Calculated properties

At the vdW-DF-cx level, Tl4Sb4TeS7 [P1, triclinic] shows a ρ_calc of 6.23 g cm⁻³.
At the PBEsol level, AgAlSeS [I212121] shows a me* of 0.17 mₑ.
According to r2SCAN+U, Nb2CuO6 [C2/m, monoclinic] has a mean-field critical temperature of 19 K, a θCW of -13 K, a magnon bandwidth of 12 meV, a maximum magnon velocity v_max of 7.8 km s⁻¹ and a magnon velocity (minimum) of 0.39 km s⁻¹.
According to r2SCAN+D3(BJ), α-As2Se3 has a minimum first-shell coordination distance d_min of As of 2.390 Å and a maximum distance from As to its first-shell neighbors of 2.447 Å.
At the r2SCAN level, baddeleyite (ZrO2) shows a direction-averaged coefficient of linear thermal expansion (CLTE) at room temperature of 6.1 ppm/K, an average linear thermal expansion coefficient between 300 and 1000 K of 7.3 ppm/K, a direction-averaged linear thermal expansivity at room temperature from a full quasi-harmonic calculation of 6.1 ppm/K, an average Gruneisen parameter at room temperature of 1.26, a rate of pressure rise with temperature at constant volume at room temperature of 3.3 MPa/K and a ΔVZP/V_static of 0.64 % of volume. Experiment gives it a linear thermal expansion coefficient of 8 10⁻⁶/K (monoclinic (baddeleyite), 293 to 1353 K).
At the r2SCAN+U level, Fe5CaO7 [P2_1/m, monoclinic] shows a minimum Fe–O interatomic distance of 1.90 Å and a minimum Ca–O interatomic distance of 2.23 Å.
According to r2SCAN, Al4Pd4Ca3 [I-43m, cubic] has a Ca 3d contribution to N(EF) in states per eV per Ca atom of 0.30, a Pd 4d contribution to N(EF) in states per eV per Pd atom of 0.19 and an Al 3p contribution to N(EF) in states per eV per Al atom of 0.73.
According to r2SCAN, Ru5InAl4 [P4/mmm] has a ΔHf of -0.55 eV per atom.
At the r2SCAN level, Ta3HfN6 [P2_1/m, monoclinic] shows a ρ_calc of 12.29 g cm⁻³, a cohesive energy (E_coh) of 7.27 eV per atom and a D(EF) of 0.20 per eV per atom.
At the r2SCAN level, Tb2O7Se2 [P4_2/ncm, tetragonal] shows an ab-plane effective electron mass of 2.5 mₑ and a conduction-band effective mass along c of 0.78 mₑ.
At the r2SCAN level, MgY2Si2 [P4/mbm, tetragonal] shows an absorption cross section per unit volume of a small sphere in water from 400 to 700 nm of 12 μm²/μm³ and an absorption cross section per unit volume of a small sphere in water from 700 to 1350 nm of 5.2 μm²/μm³.
According to r2SCAN, CaSiTeO6 [P312, trigonal] (300 K) has a third-order anharmonic force in classically sampled thermal configurations as a percent of the harmonic force of 11, a 4ph percentage of the scattering rate of heat-carrying modes of 3 and a wave-like tunneling share of κL in percent of 1.
At the PBEsol+SOC level, Cs2KMoBr6 [Fm-3m] (on the lattice of Cs2KMoCl6) shows a calculated energy gap of 1.09 eV.
At the r2SCAN level, the (011) surface of Na4Ag4GaAl7O16 [P1] (remark: may be polar) shows an E_surf of 1.32 J m⁻².
At the r2SCAN + spin-orbit coupling level, p-type carriers in ScGe2TaO8 [I-4m2, tetragonal] shows a 300 K Seebeck coefficient when doped to 1e+18 carriers per cubic centimeter of 690 uV/K, a 300 K Seebeck coefficient when doped to 1e+19 carriers per cubic centimeter of 492 uV/K, a 300 K Seebeck coefficient when doped to 1e+20 carriers per cubic centimeter of 299 uV/K and a 300 K Seebeck coefficient when doped to 1e+21 carriers per cubic centimeter of 143 uV/K.
According to r2SCAN, interstitial O next to interstitial O in α-quartz SiO2 [P3221] (remark: O_i–O_i(-3) is lower with its parts further apart; O_i–O_i(-3) may not be converged) has an E_bind for O_{i}²⁻ + O_{i}¹⁻ → (O_{i}-O_{i})³⁻ (positive means attraction) of -1.64 eV.
At the r2SCAN level, Au3Er3Sb4 [I-43d, cubic] (300 K) shows a third-order anharmonic force in classically sampled thermal configurations as a percent of the harmonic force of 20 and a 4ph percentage of the scattering rate of heat-carrying modes of 5.
According to r2SCAN, Zr5MnSb2 [I4/mcm] has a Mn spin moment magnitude (with SOC) of 3.52 μB.
According to r2SCAN, Rb2NaAlH6 [Fm-3m] has a ΔE(VB1–VB2) of 1.02 eV.
At the PBEsol level, CdP2 [I4_122, tetragonal] shows a single-crystal elastic constant C33 of 115.6 GPa, a single-crystal elastic constant C44 of 42.05 GPa and a Poisson's ratio (Voigt–Reuss–Hill average) of 0.282.
According to r2SCAN+rVV10, Fm-3m ScN(100) on P63mc CdSe(10-10) has an ideal work of separation (W_sep) of 0.603 J m⁻², a shortest interatomic distance across the interface of 2.38 Å and an interface dipole of -1.67 eV.
According to r2SCAN, BiInPd2 [Pbcm, orthorhombic] has a minimum Pd–In interatomic distance of 2.73 Å and a minimum Pd–Bi interatomic distance of 2.79 Å.
At the r2SCAN level, CoBaSi2 [Cmcm, orthorhombic] shows a maximum magnetic moment on an individual atom of 1.36 μB, a saturation magnetic polarisation Js of 0.00 T, an absolute value of the spin polarization at EF of 0.00 % and a lowest energy among non-FM spin configurations, referenced to FM of -36 meV per magnetic atom.
According to r2SCAN, Ta3B [P2/m, monoclinic] has a ρ_calc of 15.69 g cm⁻³, an energy relative to competing phases of 29 meV per atom, a cohesive energy (E_coh) of 7.95 eV per atom and a D(EF) of 0.65 per eV per atom.